First-principles data

With r2SCAN, we obtain for Ru5WV6 in Cmmm a DOS at the Fermi level (SOC included) of 0.90 per eV per atom and a cohesive energy Ec including the spin-orbit interaction of 5.78 eV per atom.

Calculations on Ta2Ni3Si in P63/mmc with r2SCAN yield a DOS at the Fermi level (SOC included) of 0.60 per eV per atom and a cohesive energy Ec including the spin-orbit interaction of 6.07 eV per atom.

Calculations on IrScSr2O6 in C2/m with r2SCAN yield a DOS at the Fermi level (SOC included) of 0.29 per eV per atom.

Calculations on CaSn2Sb2 in R-3m with r2SCAN+rVV10 yield a DOS at the Fermi level (SOC included) of 0.06 per eV per atom.

Calculations on Au2CuPd2 in C2/m with r2SCAN yield a DOS at the Fermi level (SOC included) of 0.33 per eV per atom.

Calculations on Mn2AgTl3Br9 in P-3m1 with r2SCAN+U+rVV10 yield a DOS at the Fermi level (SOC included) of 0.12 per eV per atom.

With r2SCAN+rVV10, we obtain for Bi5Ca8P in I-4 a DOS at the Fermi level (SOC included) of 0.35 per eV per atom.

Calculations on ScPtAu2 in I4/mmm with r2SCAN yield a DOS at the Fermi level (SOC included) of 0.39 per eV per atom.

With r2SCAN+U, we obtain for VO2Te in C2/m a DOS at the Fermi level (SOC included) of 0.31 per eV per atom.

With r2SCAN+U+rVV10, we obtain for NiI2F2 in Cmmm a DOS at the Fermi level (SOC included) of 0.58 per eV per atom.

With r2SCAN, we obtain for Ga3Sc10Te3 in P-62m a DOS at the Fermi level (SOC included) of 0.57 per eV per atom.

With r2SCAN, we obtain for Nb5Sb4 in I4/m a DOS at the Fermi level (SOC included) of 0.45 per eV per atom.

Calculations on Sn2AgCuY2 in Pm with r2SCAN yield a DOS at the Fermi level (SOC included) of 0.13 per eV per atom.

With r2SCAN, we obtain for IrCoMnW in Pmmm a DOS at the Fermi level (SOC included) of 0.47 per eV per atom and a cohesive energy Ec including the spin-orbit interaction of 5.56 eV per atom.

Calculations on Sr2InBi4 in P-4m2 with r2SCAN+rVV10 yield a DOS at the Fermi level (SOC included) of 0.42 per eV per atom.

With r2SCAN, we obtain for PdNiIO6 in P4_2nm a DOS at the Fermi level (SOC included) of 0.25 per eV per atom.

Calculations on Au2LaBa in Pmn2_1 with r2SCAN yield a DOS at the Fermi level (SOC included) of 0.81 per eV per atom.

Calculations on BiYSr in I4/mmm with r2SCAN+rVV10 yield a DOS at the Fermi level (SOC included) of 0.53 per eV per atom.

With r2SCAN+rVV10, we obtain for Ti2MnHg2S6 in C2/m a DOS at the Fermi level (SOC included) of 0.23 per eV per atom.

With r2SCAN, we obtain for ordered Hf0.5Zr0.5Pd2Ga in P-6m2 a DOS at the Fermi level (SOC included) of 0.58 per eV per atom.

With r2SCAN, we obtain for PtTc3 in P6_3/mmc a DOS at the Fermi level (SOC included) of 0.35 per eV per atom.

With r2SCAN, we obtain for AmYO4 in R-3m a DOS at the Fermi level (SOC included) of 0.31 per eV per atom.

Calculations on Ni5SbSe2 in I4/mmm with r2SCAN+rVV10 yield a DOS at the Fermi level (SOC included) of 0.66 per eV per atom.

With r2SCAN, we obtain for Ga3IrCa2 in P6_3/mmc a DOS at the Fermi level (SOC included) of 0.38 per eV per atom.

Calculations on Au4CuGe in C2/m with r2SCAN yield a DOS at the Fermi level (SOC included) of 0.30 per eV per atom.

With r2SCAN, we obtain for SnHfNi2 in P6_3/mmc a DOS at the Fermi level (SOC included) of 0.70 per eV per atom.

With r2SCAN, we obtain for SnAu in Cmcm a DOS at the Fermi level (SOC included) of 0.45 per eV per atom.

With r2SCAN, we obtain for Sn5Ag6 in C2/c a DOS at the Fermi level (SOC included) of 0.36 per eV per atom.

Calculations on La6Rh2IrTe3 in C2/m with r2SCAN+rVV10 yield a DOS at the Fermi level (SOC included) of 0.62 per eV per atom.

Calculations on ZnIrTi6 in Amm2 with r2SCAN yield a DOS at the Fermi level (SOC included) of 0.77 per eV per atom and a cohesive energy Ec including the spin-orbit interaction of 4.79 eV per atom.

Calculations on Au2Nb3 in I4/mmm with r2SCAN yield a DOS at the Fermi level (SOC included) of 0.70 per eV per atom.

With r2SCAN, we obtain for Al3CuIr2Sc3 in P-62m a DOS at the Fermi level (SOC included) of 0.61 per eV per atom and a cohesive energy Ec including the spin-orbit interaction of 5.19 eV per atom.